r²SCAN gives ZrRe2 in R-3m a cell volume V (hexagonal axes) of 938.0 Å³ and a number of formula units Z of 18. r²SCAN gives Pd2AuHg in P4/mmm, #123 a cell volume V of 67.36 Å³, a number of formula units Z of 1 and a volume per atom of 16.84 Å³. r²SCAN predicts that Ge2MoO7 in Cm, #8 has a cell volume V (40 atoms) of 661.2 Å³. r2SCAN+D3(BJ) predicts that SnMo2S8 in P-3m1 has a cell volume V of 281.1 Å³, a number of atoms in the cell of 11 and a volume per atom of 25.56 Å³. r²SCAN gives Mg2SnGeS6 in R3, #146 a cell volume V (hexagonal axes) of 601.5 Å³ and a number of atoms in the cell of 30. TPSS predicts that YbRu3B2 in P6/mmm, #191 has a cell volume V (Z = 1) of 77.56 Å³. r2SCAN+rVV10 predicts that As2Se2S in R-3m has a cell volume V (hexagonal axes) of 332.1 Å³ and a number of atoms in the cell of 15. SevenNet-0 (machine-learned potential) gives MnPtAgPb in P-42m, #111 a cell volume V (16 atoms) of 301.8 Å³. CHGNet 0.3.0 (machine-learned potential) predicts that HfMoTi2O8 in Cmmm has a cell volume V of 277.1 Å³, a number of atoms in the cell of 24 and a volume per atom of 11.55 Å³. r2SCAN+rVV10 gives AsTeI in Pmn21, #31 a cell volume V (6 atoms) of 194.3 Å³. PET-MAD-S 1.6 (machine-learned potential) predicts that In3Sb2Te in P63/mmc, #194 has a cell volume V (12 atoms) of 346.2 Å³. r²SCAN predicts that InGa3N4 in P63mc, #186 has a cell volume V of 197.3 Å³, a number of formula units Z of 2 and a volume per atom of 12.33 Å³. GGA-PBEsol predicts that Sr4Ag2Cu2BiAs3 in Imm2, #44 has a cell volume V (24 atoms) of 586.8 Å³. r²SCAN gives Zr2Ge2TeO in P4mm, #99 a cell volume V of 112.0 Å³, a number of atoms in the cell of 6 and a volume per atom of 18.67 Å³. PET-OMat-S+D3(BJ) (machine-learned potential) predicts that W2Mo2S2Te5Se in Cm, #8 has a cell volume V of 539.7 Å³ and a number of atoms in the cell of 24. HSE gives Ga3SbN3As in P3m1, #156 a cell volume V (Z = 1) of 117.0 Å³.